Simulation summary

Formula	Space group	Case	Functional	Remark	Result	expt.
manganese tantalate	No. 60	-	r2SCAN+U and HSE06	-	electronic permittivity 4.39; ionic permittivity 14.3; refractive index 2.09; birefringence 0.071; reflectance below the gap 0.125; electronic polarisability 13.5 Å³ per formula unit	size of the birefringence = 0.15 (manganotantalite, single crystal, at 589 nm)
In6AlSb3As4	R3m	-	MACE-MPA-0 (machine-learned potential)	-	volume 25.0 Å³/atom	-
FrNa2PS4	No. 121	-	r2SCAN+rVV10	-	electron effective mass 0.79 m_e	-
lithium praseodymium germanide LiPrGe	No. 189	-	HSE	-	undoped conductivity over relaxation time (600 K) 9.2 ×10¹⁸ per Ω m s; undoped conductivity over relaxation time (900 K) 15 ×10¹⁸ per Ω m s	-
Ba2AgZn4In3	P-4m2	-	r²SCAN	-	elastic constant (C11) 83.7 GPa; elastic constant (C12) 16.9 GPa; elastic constant (C13) 38.4 GPa; elastic constant (C33) 67.3 GPa; elastic constant (C44) 20.1 GPa; elastic constant (C66) 16.0 GPa	-
sodium lithium actinium phosphide NaLi2AcP2	No. 164	-0.8% uniaxial strain parallel to [0001]	GGA-PBEsol	-	volume 19.7 Å³/atom	-
Nb2NiSe2S4	No. 12	n-type carriers	r2SCAN + spin-orbit coupling	The undoped crystal's own electrons and holes change the coefficient by 10 μV/K or more up to 10²¹ per cm³ at 300 K, up to 10²¹ at 600 K and up to 10²¹ at 900 K, and the second set's often at heavier doping and lower temperature too. Those values hang on the overlap, and on giving electrons and holes the same relaxation time. r2SCAN can close a real gap. HSE06 gives these bands no gap	Seebeck coefficient at 300 K (doping 1e+18 per cm³) -5 μV/K; Seebeck coefficient at 300 K (doping 1e+20 per cm³) -3 μV/K	-
chalcopyrite magnesium silicon phosphide	-	-	PET-MAD-S 1.6 (machine-learned potential)	-	formation energy -0.53 eV/atom	-
titanium iridium nitride Ti3IrN	No. 74	-	r²SCAN	-	states at Fermi level with spin-orbit coupling 0.35 per eV per atom; cohesive energy with spin-orbit coupling 6.34 eV/atom	-
SrVP	P4/nmm	-	r2SCAN + spin-orbit coupling	-	orbital moments (spins along c, V) -0.015 μB; orbital moments (spins along a, V) -0.013 μB	-
plutonium trioxide	No. 15	-	r²SCAN	-	density 7.24 g/cm³; energy above competing phases 103 meV/atom; cohesive energy 5.53 eV/atom	-
amorphous C40H38Si22 at 1.772 g/cm³	-	-	r2SCAN+rVV10	a learned potential made the glass	harmonic heat capacity (500 K) 1.38 J/(g K); harmonic heat capacity (600 K) 1.51 J/(g K)	-
C6H6BBrO2	P-1	-	r2SCAN+rVV10	-	gap slope with pressure -196 meV/GPa; calculated gap slope with log volume 2.16 eV; calculated least direct gap slope with log volume 2.29 eV; hydrostatic bulk modulus 11.0 GPa	-
indium vanadium selenide InV4Se8	No. 216	-	r²SCAN	-	gap slope with pressure -56.2 meV/GPa; calculated gap slope with log volume 3.26 eV; calculated least direct gap slope with log volume 0.72 eV; log moment slope with log volume 0.33; hydrostatic bulk modulus 58.0 GPa	-
titanium copper silicide TiCuSi	No. 62	-	r²SCAN	-	resistivity at 300 K (a) 30 μΩ cm; resistivity at 300 K (b) 60 μΩ cm; resistivity at 300 K (c) 53 μΩ cm	-
In12Sn3Bi	P4/mmm	-	r²SCAN	-	formation energy 0.06 eV/atom	-
a-Sn0.7Al0.3O1.85 gate dielectric on InGaAs2	-	-	dielectric-dependent PBE0	a learned potential made the glass; this method failed its lab check	calculated insulator gap 3.742 eV	-
barium cadmium ruthenium oxide Ba4CdRu3O12	No. 12	-	r²SCAN	-	formation energy -2.06 eV/atom	-
V2AlC	R-3m	-	r²SCAN	-	field gradient's asymmetry (C) 0.00	-
molybdenum triiodide	No. 193	-	r2SCAN+U+rVV10	-	mean field temperature 418 K; Curie Weiss temperature -426 K; magnon bandwidth 71 meV; fastest magnon speed 37 km/s	-
Nd4Si2O7Se3	No. 141	-	r²SCAN	-	electrons per atom (filled shells, Nd 5d) 1.4; band centre from the valence band top (filled shells, Nd 5d) -3.61 eV; electrons per atom (filled shells, Si 3p) 0.9; band centre from the valence band top (filled shells, Si 3p) -6.21 eV; electrons per atom (filled shells, O 2p) 5.0; band centre from the valence band top (filled shells, O 2p) -4.61 eV	-
KNaNbOF5	No. 129	neutral sodium-site vacancy (VNa), supercell size: 36 atoms, reference: pure elements	SevenNet-0 (machine-learned potential)	-	formation energy 4.60 eV	-
C10H12N2O5S	No. 4	-	HSE	-	calculated band gap 4.93 eV	-
strontium nickel titanium oxide Sr2NiTiO6	No. 225	-	HSE	-	calculated least direct gap 1.62 eV; calculated band gap with spin-orbit coupling 1.61 eV	-
zinc lead oxide Zn2PbO4	No. 227	-	GGA-PBEsol	-	formation energy -1.16 eV/atom	-
sodium manganese tin sulfide Na2Mn2SnS6	No. 12	119Sn nuclear gamma resonance (NGR) spectrum	r²SCAN	-	isomer shift against CaSnO3 or SnO2 (Sn) 1.14 mm/s; quadrupole splitting (Sn) -0.87 mm/s; field gradient Vzz (Sn) 10.4 ×10²¹ V/m²; field gradient's asymmetry (Sn) 0.20	-
La5Si3O	No. 193	-	r²SCAN	-	field gradient Vzz (Si) 2.87 ×10²¹ V/m²; field gradient's asymmetry (Si) 0.23; field gradient Vzz (O) 0.74 ×10²¹ V/m²; field gradient's asymmetry (O) 0.00; quadrupole coupling size (O) 0.461 MHz; highest NQR line (O) 0.138 MHz	-
potassium iron chloride K2Fe2Cl7	No. 12	-	r2SCAN+U+rVV10 shifted to the HSE06 gap	-	calculated onset above band gap 0.02 eV; onset of direct absorption at 10 per μm 1.29 eV; direct absorption at 589 nm 0.00 per μm	-
Nb2O2(Se2O5)(SeO3)2	No. 7	molybdenum dopant on a niobium site (MoNb), site 2a: 0 0.0 0	r2SCAN with HSE06 band edges	-	emission width at 300 K (hole capture at charge 0) 0.66 eV	-
Ir2Si on a Si(111) substrate, with segregated Sb	-	-	r²SCAN	-	interface energy 0.02 J/m²	-
La-Sc-Pd-Sn compound La2ScPd3Sn4	No. 115	-	r²SCAN	-	resistivity times mean free path along worst axis 93.5 ×10⁻¹⁶ Ω m²	-
La8Si3Te4S	R-3m	-	r2SCAN+rVV10	-	bulk modulus 61 GPa	-